First-principles data

Crystal, Space group, Theory, Result
monoclinic Cu2 Ga1 Te3, Cc, r2SCAN+rVV10, Cu-3d N(EF) per eV per Cu atom 0.33; Ga-4s N(EF) per eV per Ga atom 0.013; Ga-4p N(EF) per eV per Ga atom 0.059; Te-5s N(EF) per eV per Te atom 0.010; Te-5p N(EF) per eV per Te atom 0.51
monoclinic Ag1 Ta2 Te4, Pm, r2SCAN+rVV10, Ag-4d N(EF) per eV per Ag atom 0.066; Ta-5d N(EF) per eV per Ta atom 0.79; Te-5s N(EF) per eV per Te atom 0.009; Te-5p N(EF) per eV per Te atom 0.23
cubic Mn1 Rh2 Sc1, Fm-3m, DFT (r2SCAN), Sc-3d N(EF) per eV per Sc atom 0.32; Mn-3d N(EF) per eV per Mn atom 0.39; Rh-4d N(EF) per eV per Rh atom 0.38
rhombohedral B1 Cl2 Hf2, R-3m, r2SCAN+rVV10, Hf-5d N(EF) per eV per Hf atom 0.40; B-2p N(EF) per eV per B atom 0.11; Cl-3p N(EF) per eV per Cl atom 0.045
U3CrSb5, P63/mcm, DFT (r2SCAN), U-6d N(EF) per eV per U atom 0.24; U-5f N(EF) per eV per U atom 1.17; Cr-3d N(EF) per eV per Cr atom 0.44; Sb-5s N(EF) per eV per Sb atom 0.020; Sb-5p N(EF) per eV per Sb atom 0.28
hexagonal In1 N2 Sb1 Sc4, P-6m2, DFT (r2SCAN), Sc-3d N(EF) per eV per Sc atom 0.74; In-5s N(EF) per eV per In atom 0.034; In-5p N(EF) per eV per In atom 0.20; Sb-5s N(EF) per eV per Sb atom 0.016; Sb-5p N(EF) per eV per Sb atom 0.37; N-2p N(EF) per eV per N atom 0.041
hexagonal Bi2 Mg6 Ni1, P-62m, DFT (r2SCAN), Ni-3d N(EF) per eV per Ni atom 0.13; Bi-6s N(EF) per eV per Bi atom 0.008; Bi-6p N(EF) per eV per Bi atom 0.25
tetragonal Ag1 Mg1 Sc1 Zr1, P4mm, DFT (r2SCAN), Sc-3d N(EF) per eV per Sc atom 1.04; Zr-4d N(EF) per eV per Zr atom 1.45; Ag-4d N(EF) per eV per Ag atom 0.036
CaLa2PdPt2Sn3, Amm2, DFT (r2SCAN), Ca-3d N(EF) per eV per Ca atom 0.22; La-5d N(EF) per eV per La atom 0.45; La-4f N(EF) per eV per La atom 0.058; Pd-4d N(EF) per eV per Pd atom 0.17; Pt-5d N(EF) per eV per Pt atom 0.16; Sn-5s N(EF) per eV per Sn atom 0.037
trigonal Mo1 S1 Se2 Te1 W1, P3m1, r2SCAN+rVV10, W-5d N(EF) per eV per W atom 0.039; Mo-4d N(EF) per eV per Mo atom 0.094; Te-5s N(EF) per eV per Te atom 0.00; Te-5p N(EF) per eV per Te atom 0.21; Se-4p N(EF) per eV per Se atom 0.00; S-3p N(EF) per eV per S atom 0.011
tetragonal La1 Si1 V1, P4/nmm, DFT (r2SCAN), La-5d N(EF) per eV per La atom 0.67; La-4f N(EF) per eV per La atom 0.063; V-3d N(EF) per eV per V atom 0.89; Si-3p N(EF) per eV per Si atom 0.11
orthorhombic Ag14 Cu1 In1, Amm2, DFT (r2SCAN), Cu-3d N(EF) per eV per Cu atom 0.065; Ag-4d N(EF) per eV per Ag atom 0.038; In-5s N(EF) per eV per In atom 0.072; In-5p N(EF) per eV per In atom 0.48
monoclinic Ga1 La3, P21/m, DFT (r2SCAN), La-5d N(EF) per eV per La atom 0.89; La-4f N(EF) per eV per La atom 0.12; Ga-4s N(EF) per eV per Ga atom 0.027; Ga-4p N(EF) per eV per Ga atom 0.37
orthorhombic Ir2 Mg2 Ti1, Cmmm, DFT (r2SCAN), Ti-3d N(EF) per eV per Ti atom 0.38; Ir-5d N(EF) per eV per Ir atom 0.23
tetragonal B2 Nb5 Si1, I4/mcm, DFT (r2SCAN), Nb-4d N(EF) per eV per Nb atom 0.49; Si-3p N(EF) per eV per Si atom 0.055; B-2p N(EF) per eV per B atom 0.10
tetragonal B1 Te4 Y5, I4, r2SCAN+rVV10, Y-4d N(EF) per eV per Y atom 0.68; B-2p N(EF) per eV per B atom 0.11; Te-5s N(EF) per eV per Te atom 0.005; Te-5p N(EF) per eV per Te atom 0.058